Calculated properties

crystal	space group	theory	remark	result
tetragonal AlGaSb2	I-42d	HSE06 + SOC	-	Seebeck coefficient along a at zero doping and T = 600 K -347 uV/K; Seebeck coefficient along a at zero doping and T = 900 K -252 uV/K; undoped c-axis Seebeck coefficient at 600 K -275 uV/K; undoped c-axis Seebeck coefficient at 900 K -185 uV/K
HfGeSe	P4/nmm	r²SCAN + SOC	The undoped crystal's own electrons and holes change the coefficient by 10 μV/K or more up to 10²⁰ per cm³ at 300 K, up to 10²¹ at 600 K and up to 10²¹ at 900 K, and the second set's often at heavier doping and lower temperature too. Those values hang on the overlap, and on giving electrons and holes the same relaxation time. r2SCAN can close a real gap. HSE06 gives these bands no gap	intrinsic S at 600 K 20 uV/K; intrinsic S at 900 K 24 uV/K